Simulation summary

NaAsF₆ [R3, rhombohedral] by r2SCAN -> ρ 2.91 g/cm³, E_compound − E_competing phases 41 meV per atom, cohesive energy (E_coh) 3.70 eV atom⁻¹
Pt₆Pd₂Co₂Si [P4/mmm, tetragonal] by r2SCAN -> shear elastic modulus 71.6 GPa, modulus of elasticity 193 GPa